Calculated properties

We ran r²SCAN+rVV10 on SrCaZnSbAs(1 0 0) (space group Cmc2_1, orthorhombic) (SrCaZnSbAs termination above SrCaZnSbAs) and found that its theoretical surface bandgap E_g is 0.69 eV. When Ni2Sc2O7(1 0 0) (space group Fd-3m, cubic) (a half layer of Ni2Sc2 termination above O) is calculated with r²SCAN+U, the theoretical surface bandgap E_g is 0.00 eV. We ran r²SCAN+rVV10 on C10H4O4Pb(1 0 1) (space group P-1, triclinic) (PbO termination above PbH8C19O5) and found that its theoretical surface bandgap E_g is 2.91 eV. We ran r2SCAN on the (100) surface of HfSiO4 (space group I41/amd) (ending in O over HfSiO2) and found that its theoretical surface bandgap E_g is 5.21 eV. When K2TeOF4(0 2 1) (space group Cmcm, orthorhombic) (K termination above KOF2) is calculated with r2SCAN, the theoretical surface bandgap E_g is 5.47 eV. We ran r2SCAN on AlV3O9(0 0 1) (space group C2/c, monoclinic) (a half layer of AlO termination above O) and found that its theoretical surface bandgap E_g is 2.35 eV. When Ca5SnTe6(1 0 -1) (space group C2/m, monoclinic) (Ca5SnTe6 termination above Ca5SnTe6) is calculated with r²SCAN+rVV10, the theoretical surface bandgap E_g is 1.92 eV.